First-principles data

| Formula | Space group | Theory | Result |
|---|---|---|---|
| cubic Pb2La2O7 | Fd-3m, No. 227 | r²SCAN | unit cell volume (Z = 8) 1335 Å³ |
| Li2LaBiSe4 | P2/m | PBEsol | volume of the unit cell (Z = 1) 193.4 Å³ |
| monoclinic Fe3Mo2O9 | P21, No. 4 | r²SCAN+U | volume of the unit cell (Z = 2) 339.6 Å³; volume per atom 12.13 Å³ |
| trigonal BaMg2CoH8 | P-3m1, No. 164 | r²SCAN | volume of the conventional unit cell 122.6 Å³; number of atoms in the cell 12 |
| D022 TiAl3 | - | r²SCAN | conventional cell volume 125.2 Å³; number of atoms in the cell 8 |
| tetragonal WMoS6 | P4mm, No. 99 | PBEsol | conventional cell volume (8 atoms) 231.2 Å³ |
| monoclinic CdZn6O7 | C2/m, No. 12 | MACE-MPA-0 (machine-learned potential) | cell volume (28 atoms) 298.9 Å³ |
| monoclinic ZnCd2HgSe4 | Cm, No. 8 | PET-MAD-S 1.6 (machine-learned potential) | unit cell volume (16 atoms) 438.9 Å³ |